Formula & Symmetry & Case & Functional & Remark & Result \\
\hline
LaYIn$_4$ & #44 & - & r²SCAN & - & per-atom electron population of the occupied La(5d) states 2.3; occupied La 5d band center relative to the Fermi level -1.80 eV; per-atom electron population of the occupied La(4f) states 0.1; occupied La 4f band center relative to the Fermi level -1.36 eV; per-atom electron population of the occupied Y(4d) states 2.0; occupied Y 4d band center relative to the Fermi level -1.64 eV \\
Hf5In3 & P63/mcm & Ta substituting for Hf (8-fold site), 1 in 20 & r²SCAN & - & a 8.393 Å; c-axis length 5.751 Å; avg. dopant–NN distance (8 neighbors) 2.897 Å; relative variation of the volume per atom -0.782 % \\
Ni$_5$GaTe$_2$ & #139 & - & r2SCAN+rVV10 & - & ε$_2$ at 0.5 eV excluding the intraband (Drude) term 38; ε$_2$ at 0.75 eV excluding the intraband (Drude) term 34; ε$_2$ at 1 eV excluding the intraband (Drude) term 24; ε$_2$ at 1.25 eV excluding the intraband (Drude) term 35; ε$_2$ at 1.5 eV excluding the intraband (Drude) term 36; ε$_2$ at 2 eV excluding the intraband (Drude) term 24 \\
La$_3$AlGe$_3$ & #44 & - & r²SCAN & the magnetic order is undecided & max. atomic moment 0.16 μ_B; saturation magnetisation μ_0M_s 0.06 T; magnitude of the spin polarisation of the Fermi-level density of states 2 %; FM stabilisation energy against the most favourable competing order 2 meV per magnetic atom \\
Ti2NbZn & P4/mmm & - & r²SCAN & - & plasma frequency ω$_p$ 3.23 eV; rms band velocity at the Fermi level 3.04 ×10⁵ m/s; interconnect figure of merit ρλ 15.6 ×10⁻¹⁶ Ω m²; minimum plasma frequency 1.75 eV; Drude plasma energy (maximum over directions) 3.76 eV; resistivity scaling figure of merit ρλ for the best axis 11.6 ×10⁻¹⁶ Ω m² \\
Zr$_2$RhPt$_3$Si$_4$ & #115 & - & r²SCAN & - & ε$_2$ at 3 eV excluding the intraband (Drude) term 17; ε$_2$ at 5 eV excluding the intraband (Drude) term 8.5 \\
PtSe$_2$O$_8$ & #12 & - & HSE06+D3 & - & ρ 4.840 g/cc; ⟨d$_{NN}$⟩ 1.680 Å; lattice constant b 7.245 Å; c-axis length 4.745 Å; β angle of the conventional unit cell 101.4 °; average nearest-neighbor distance around Se (CN = 4) 1.667 Å \\
film of Ta$_5$N$_6$ (0001) on GeSe (100) & - & - & r2SCAN+rVV10 & this method failed a lab check: work of separation & interfacial work of separation 2.01 J/m^2 \\
Ca$_2$Ga$_3$Al$_2$ & #12 & - & r²SCAN & - & V/N 21 Å^3/atom \\
Cr$_3$Sb(PO$_4$)$_6$ & #1 & - & r2SCAN+U & - & single-crystal elastic constant C11 140 GPa; single-crystal elastic constant C12 14.9 GPa; single-crystal elastic constant C13 43.6 GPa; single-crystal elastic constant C22 141 GPa; single-crystal elastic constant C23 46.6 GPa; single-crystal elastic constant C33 102 GPa \\
Pt$_5$In$_2$S$_6$ & #14 & - & r²SCAN & - & single-crystal elastic constant C46 4.1 GPa \\
Ag$_5$MnCl$_8$ & #82 & - & r2SCAN+U+rVV10 & - & saturation magnetisation μ_0M_s 0.19 T; spin polarisation at the Fermi level 5 % \\